DFT results

* NiAuGe2 in P-3m1: r²SCAN interband ε2 (0.5 eV) 59, interband ε2 (0.75 eV) 43, interband ε2 (1 eV) 44, interband ε2 (1.25 eV) 33, interband ε2 (1.5 eV) 25, interband ε2 (2 eV) 21
* Al3Au2Hf2RhZr in No. 38: r²SCAN interband ε2 (0.5 eV) 37, interband ε2 (0.75 eV) 31, interband ε2 (1 eV) 29, interband ε2 (1.25 eV) 28, interband ε2 (1.5 eV) 29, interband ε2 (2 eV) 19
* GeLa2S in No. 141: r²SCAN+rVV10 interband ε2 (0.5 eV) 29, interband ε2 (0.75 eV) 20, interband ε2 (1 eV) 16, interband ε2 (1.25 eV) 14, interband ε2 (1.5 eV) 12, interband ε2 (2 eV) 8.3
* AgScYZn in No. 216: r²SCAN interband ε2 (0.5 eV) 37, interband ε2 (0.75 eV) 17, interband ε2 (1 eV) 14, interband ε2 (1.25 eV) 17, interband ε2 (1.5 eV) 15, interband ε2 (2 eV) 9.4
* Pd2YZn3 in No. 191: r²SCAN interband ε2 (0.5 eV) 55, interband ε2 (0.75 eV) 31, interband ε2 (1 eV) 27, interband ε2 (1.25 eV) 23, interband ε2 (1.5 eV) 13, interband ε2 (2 eV) 7.8
* BBr2Zr2 in No. 166: r²SCAN+rVV10 interband ε2 (3 eV) 4.0, interband ε2 (5 eV) 7.9
* ordered Sr0.5Ca0.5SnAs in No. 99: r²SCAN+rVV10 interband ε2 (3 eV) 9.9, interband ε2 (5 eV) 8.8
* CoLa2 in No. 12: r²SCAN+rVV10 interband ε2 (0.5 eV) 57, interband ε2 (0.75 eV) 54, interband ε2 (1 eV) 39, interband ε2 (1.25 eV) 32, interband ε2 (1.5 eV) 29, interband ε2 (2 eV) 26